Calculated properties

DyAgO2 in R-3m
functional: hybrid DFT (HSE06)
remark: 4f levels left out
calculated minimum direct band gap: 4.33 eV

SnHf2Se4Te2 in C2/m
functional: r2SCAN+D3(BJ)
⟨dNN⟩ (Sn site, 6-fold coordination): 2.725 Å